| Compound | Space group | Functional | Result | lab value |
|---|---|---|---|---|
| C15 LaPt2 | Fd-3m | r²SCAN | energy above the convex hull 10 meV atom⁻¹; E_coh 6.25 eV atom⁻¹; electronic density of states at the Fermi level N(EF) 0.30 per eV per atom; band-structure Sommerfeld coefficient γ_band 2.13 mJ/(mol K²); ρ_calc 14.68 g/cm^3; formation energy per atom including spin-orbit coupling -1.136 eV atom⁻¹ | Sommerfeld coefficient 1.17 mJ/(mol K²) (low-temperature heat capacity) |
| YCu4Au8 | I4/mmm | r2SCAN, harmonic | first phonon band gap edge ratio from r2SCAN (upper/lower, 1 when there is no gap) 1.07; zero-point energy EZP from r2SCAN phonons 20.2 meV atom⁻¹; harmonic vibrational entropy at 298 K from r2SCAN 578 J/(mol K) | - |
| Pd5Pt6Bi | Immm | r²SCAN | energy above the convex hull 53 meV atom⁻¹; E_coh 4.79 eV atom⁻¹; electronic density of states at the Fermi level N(EF) 1.35 per eV per atom; band-structure Sommerfeld coefficient γ_band 38.2 mJ/(mol K²); ρ_calc 16.72 g/cm^3; formation energy per atom including spin-orbit coupling -0.016 eV atom⁻¹ | - |
| SrVGe3 | P63/mmc | r²SCAN | energy above the convex hull 70 meV atom⁻¹; E_coh 4.03 eV atom⁻¹; electronic density of states at the Fermi level N(EF) 0.38 per eV per atom; band-structure Sommerfeld coefficient γ_band 4.40 mJ/(mol K²); ρ_calc 6.00 g/cm^3 | - |